First-principles data

At the r2SCAN meta-GGA level, orthorhombic ordered Hg0.5Cd0.5Te (Pbam, No. 55) shows a net magnetization of 0.00 μ_B/atom.
At the r2SCAN meta-GGA level, rhombohedral BBrCa2N2 (R-3m, No. 166) shows a V/N of 18.5 A^3/atom.
According to r²SCAN+rVV10, monoclinic Ag2InSe3 (Cc, No. 9) has a centroid of the occupied Se 4p PDOS (EF = 0) of -2.68 eV.
According to r²SCAN+rVV10, CsLiPuCl6 (P-31c) has an electron effective mass m* of 47.00 m₀.
According to r²SCAN with HSE06 band edges, an O self-interstitial in erbium pyrogermanate (Er2Ge2O7) (under the most favorable growth conditions for the defect) (remark: further charges may be stable) has a charge-state +2 formation energy (EF at the VB maximum) of 1.09 eV, a charge-state +1 formation energy (EF at the VB maximum) of 1.64 eV, a charge-state 0 formation energy (EF at the VB maximum) of 2.68 eV, a charge-state -1 formation energy (EF at the VB maximum) of 5.30 eV and a charge-state -2 formation energy (EF at the VB maximum) of 7.99 eV.
According to r2SCAN meta-GGA, Sc6SbP3S2 (C2/m) has a Sc 3d partial density of states at the Fermi level per eV per Sc atom of 0.52, a Sb 5s partial density of states at the Fermi level per eV per Sb atom of 0.002, a Sb 5p partial density of states at the Fermi level per eV per Sb atom of 0.13, a P 3p partial density of states at the Fermi level per eV per P atom of 0.061 and a S 3p partial density of states at the Fermi level per eV per S atom of 0.057.
At the r2SCAN meta-GGA level, orthorhombic Ca2Sr (Cmcm, No. 63) shows a plasma frequency ωp of 1.41 eV, an RMS Fermi velocity of 2.70 ×10⁵ m/s, a ρ·λ of 81.0 ×10⁻¹⁶ Ω m², a minimum plasma energy ħω_p of 1.12 eV, a maximum plasma energy ħω_p of 1.76 eV and a resistivity–mean free path product along the best axis of 56.2 ×10⁻¹⁶ Ω m².
At the r2SCAN meta-GGA level, hexagonal In3PtRh2Y3 (P-62m, No. 189) shows an Y 4d partial density of states at the Fermi level per eV per Y atom of 0.62, a Rh 4d partial density of states at the Fermi level per eV per Rh atom of 0.37, a Pt 5d partial density of states at the Fermi level per eV per Pt atom of 0.22, an In 5s partial density of states at the Fermi level per eV per In atom of 0.033 and an In 5p partial density of states at the Fermi level per eV per In atom of 0.53.
At the r2SCAN meta-GGA level, cubic BiMgNi4 (F-43m, No. 216) shows an ε2^inter(3 eV) of 13 and an ε2^inter(5 eV) of 9.3.
At the r²SCAN + SOC level, TlAs2O6 (P-31m) shows an intrinsic σ/τ along the a axis at 900 K of 0.00084 ×10¹⁸ per Ω m s and an intrinsic σ/τ along c at 900 K of 0.0010 ×10¹⁸ per Ω m s.
According to SCAN+rVV10, monoclinic LiO8P3 (C2/m, No. 12) (remark: doubtful: it relaxed to a cell whose proportions differ from the given one's by over 8%) has a threshold energy for strong absorption (10 per micrometer) of 7.224 eV, a 589 nm reflectivity of 6.353 %, a n at 589 nm of 1.674, an absorption index k at 589 nm of 0.000, a n at 193 nm of 1.902 and an absorption index k at 193 nm of 0.065.
At the PET-MAD-S 1.6 (machine-learned potential) level, rhombohedral RbScTe2 (R-3m, No. 166) shows a lowest zone-centre optic mode frequency (negative when imaginary) of 71.70 cm⁻¹, an average lattice thermal conductivity at 300 K of 3.263 W/(m·K), a lattice thermal conductivity κ⊥ (normal to c) at 300 K of 3.460 W/(m·K), a κL along the c axis at 300 K of 2.868 W/(m·K) and an average lattice thermal conductivity of the isotopically pure crystal at 300 K of 3.315 W/(m·K).